Computed values

- CsSc2ThAsTe3 (#160): r2SCAN meta-GGA modulus of elasticity in shear 26 GPa, E-modulus 66 GPa
- Tl2Cd2(SO4)3 (#198): HSE06+D3 (remark: D3 may have made this false) calculated energy gap 5.99 eV
- MgHg3S4 (#215), H at an interstitial site (H(i)), in the growth that favours it most: r²SCAN+rVV10 with HSE06 band edges defect formation energy at the valence band maximum (q = +1) -0.05 eV, defect formation energy at the valence band maximum (q = 0) 1.31 eV
- Cs2CaCdBr6 (#164): r²SCAN+rVV10 unsigned quadrupole coupling constant (QCC) of Ca 0.400 MHz, maximum calcium nuclear quadrupole resonance (NQR) frequency 0.086 MHz, principal EFG component Vzz at the Cd site -0.52 ×10²¹ V/m², Cd quadrupolar asymmetry parameter ηQ 0.00, principal EFG component Vzz at the Br site 12.2 ×10²¹ V/m², Br quadrupolar asymmetry parameter ηQ 0.55
- SrCa2Te3 (#164): DFT (PBEsol) ΔHf -1.68 eV/atom
- SrRuCoO6 (P312): MACE-MPA-0 (machine-learned potential) average volume per atom 13.4 Å³/atom
- TmNiO3 (Pnma), double counting: fixed, bands: r2scan, kelvin: 600: r²SCAN+DMFT at 600 K with a fixed double counting, paramagnetic (remark: 4f moments left out) largest long-time local moment (z component, paramagnetic DMFT) 1.44 μ_B, maximum root-mean-square z component of the instantaneous local moment in DMFT 1.66 μ_B
- CaPt3Ge (P4mm): r2SCAN meta-GGA real part of the dielectric constant at a wavelength of 633 nm -9.9, imaginary part of the dielectric function at 633 nm 25
- ZrSnO4 (#65), temperature: 300: r2SCAN meta-GGA max. principal κL (300 K, BTE, r2SCAN) 39.28 W/m·K, direction-averaged phonon thermal conductivity of the isotopically pure crystal at room temperature from the Boltzmann transport equation with r2SCAN 30.29 W/m·K, relative weight of four-phonon processes in the scattering of heat-conducting phonons at room temperature (r2SCAN Boltzmann transport) 3.8 %, MFP below which phonons contribute 50% of κ_lat at room temperature (r²SCAN, BTE) 63.2 nm, κph,a (300 K, r2SCAN BTE) 25.34 W/m·K, κph(300 K) parallel to b from the Peierls–Boltzmann equation at the r²SCAN level 23.71 W/m·K
- amorphous Ge25Sb5Te53S17: r²SCAN+rVV10 (remark: a learned potential made the glass) Born effective charge averaged over Ge atoms 2.31 e, Born effective charge averaged over S atoms -2.07 e, Born effective charge averaged over Sb atoms 2.78 e, Born effective charge averaged over Te atoms -0.68 e
- WMoTe4, sheet: rSCAN work function φ 4.74 eV
- BaSrBr4 (R-3m): r²SCAN+rVV10 effective mass of holes in the a–b plane 0.99 m_0, hole effective mass along the c axis 1.0 m_0